Calculated properties

## P63mc BeO(10-10) on P42/mnm IrO2(101)
r2SCAN+rVV10 results
remark: an idealized interface; this method failed its lab check
inverse interface capacitance 1/C_i (ions frozen): 1.0 m²/F
interface contribution to EOT (frozen ions): 0.3 Å

## cubic C (111)/cubic NiSi₂ (111) interface
r2SCAN+rVV10 results
remark: an idealized interface; this method failed its lab check
inverse interface capacitance 1/C_i (ions frozen): -2.2 m²/F
interface contribution to EOT (frozen ions): -0.8 Å